r²SCAN+D3(BJ) predicts that Bi3AlSe6 [R3m] has a lowest optical phonon at the zone centre (negative if imaginary) of 15.97 cm⁻¹.
r²SCAN predicts that orthorhombic ZrPd4Pt3 [Immm] has a bulk modulus of 206 GPa.
r²SCAN+D4 predicts that GeS [Cmcm] has a density of 3.59 g/cm³ and an energy above competing phases of 27 meV/atom. Experiment gives GeS (amorphous) a density of 3.31 g/cm³.
r²SCAN gives tetragonal Pd12P5 [I4/m] a mean Bader basin volume (Pd) of 15.2 Å³ and a mean Bader basin volume (P) of 13.3 Å³.
SevenNet-0 (machine-learned potential) predicts that trigonal HfMoSi2C4 [P3m1] has a volume of 12.4 Å³ per atom.
PBEsol+DMFT at 600 K with a fixed double counting, paramagnetic gives Mo2AlC MAX phase a paramagnet's gap by DMFT of 0.0 eV, a mass enhancement by DMFT of 1.12, an electronic heat capacity coefficient γ by DMFT, per formula unit of 5.0 mJ/(mol K²), a largest instantaneous local moment along one axis by DMFT of 1.75 μB and a paramagnet's largest lasting local moment along one axis by DMFT of 0.07 μB.
r²SCAN predicts that hexagonal Y3NiIn3Ge2 [P-62m] has a states at the Fermi level per eV per atom of its element (Y 4d) of 0.66, a states at the Fermi level per eV per atom of its element (Ni 3d) of 0.79, a states at the Fermi level per eV per atom of its element (In 5s) of 0.071, a states at the Fermi level per eV per atom of its element (In 5p) of 0.24, a states at the Fermi level per eV per atom of its element (Ge 4s) of 0.042 and a states at the Fermi level per eV per atom of its element (Ge 4p) of 0.21.
r²SCAN+U gives monoclinic PbCoGeO4 [P2_1] a bulk modulus of 50 GPa.
HSE gives CdSn2O5 [Cmcm] a volume of 14.0 Å³ per atom.
GGA-PBEsol predicts that the (010) surface of Pt3S4Te2 [C2/m] (11.3 Å film) has a work function of 5.49 eV.
PET-OMAD-S+D3(BJ) (machine-learned potential) predicts that HP1-SiS2 [P21/c] (at 8 GPa) has a lowest optical phonon at the zone centre (negative if imaginary) of 98.23 cm⁻¹.
r²SCAN + spin-orbit coupling predicts that holes in 1T-PtS2 [P-3m1] (remark: The undoped crystal's own electrons and holes change the coefficient by 10 μV/K or more up to 10¹⁸ per cm³ at 600 K and up to 10¹⁹ at 900 K, and the second set's often at heavier doping and lower temperature too. Those values, of which some even have their sign reversed, hang on the gap, and on giving electrons and holes the same relaxation time. r2SCAN usually makes a gap too narrow. HSE06 gives these bands a gap of 1.29 eV) has a highest power factor over relaxation time (300 K) of 25 ×10¹⁰ W/(m K² s), a highest power factor over relaxation time (600 K) of 57 ×10¹⁰ W/(m K² s) and a highest power factor over relaxation time (900 K) of 96 ×10¹⁰ W/(m K² s).
GGA-PBEsol gives the (11-20) surface of Cr2GaN [R3m] (4.2 Å film) a theoretical band gap of 0.00 eV.
r²SCAN predicts that orthorhombic Sr6Pt(CN2)2N3 [P2_12_12] has an electron mass (along c) of 16 m_e and an electron mass (along b) of 48 m_e.
r²SCAN+U gives CrO [Cccm] a mean phonon frequency (Cr) of 239 cm-1 and a mean phonon frequency (O) of 469 cm-1.
r²SCAN+rVV10 predicts that the CdS(10-10) (P6_3mc)/CdCN2(01-12) (R-3m) interface has a work of separation of 0.51 J/m², a shortest distance across of 2.36 Å and an interface dipole of 0.78 eV.
r²SCAN gives hexagonal CaAl2 [P6_3/mmc] an absorption of a small sphere in water (400 to 700 nm) of 12 μm²/μm³ and an absorption of a small sphere in water (700 to 1350 nm) of 1.6 μm²/μm³.
r²SCAN predicts that Sc2IrPt4AlB2 [P4/mbm] has a net moment of 0.00 μB per atom.
r²SCAN+rVV10 predicts that monoclinic C18H12N2S2 [C2] has an electrons per atom (filled shells, S 3p) of 3.5 and a band centre from the valence band top (filled shells, S 3p) of -3.56 eV.
r²SCAN gives hexagonal Y3AuGa3Ge2 [P-62m] a states at the Fermi level per eV per atom of its element (Y 4d) of 0.67, a states at the Fermi level per eV per atom of its element (Au 5d) of 0.21, a states at the Fermi level per eV per atom of its element (Ga 4s) of 0.11, a states at the Fermi level per eV per atom of its element (Ga 4p) of 0.28, a states at the Fermi level per eV per atom of its element (Ge 4s) of 0.041 and a states at the Fermi level per eV per atom of its element (Ge 4p) of 0.28.
r²SCAN predicts that VIr2Pt [P4/mmm] has a sizes of spin moments (with spin-orbit coupling, V) of 1.03 μB, a sizes of spin moments (with spin-orbit coupling, Ir) of 0.18 μB and a net spin moment (with spin-orbit coupling) of 0.68 μB per formula unit.
r²SCAN predicts that orthorhombic Ta4W3Al [Pmmm] has an interband ε2 (3 eV) of 19 and an interband ε2 (5 eV) of 17.
r²SCAN+rVV10 with HSE06 band edges predicts that Fm-3m Al(100) on Pmc21 InGaN2(100) [wurtzite (11-20)] (remark: this method failed a lab check: a barrier's change between two metals on one substrate) has an electron barrier of -0.30 eV and a hole barrier of 1.90 eV.
r²SCAN shifted to the HSE06 gap gives trigonal AgVWO6 [P-31c] a theoretical onset above band gap of 0.18 eV, an onset of direct absorption at 10 per μm of 2.05 eV, a direct absorption at 589 nm of 13 per μm and an efficiency of an ideal solar cell 0.5 μm thick by direct absorption of 25.0 %.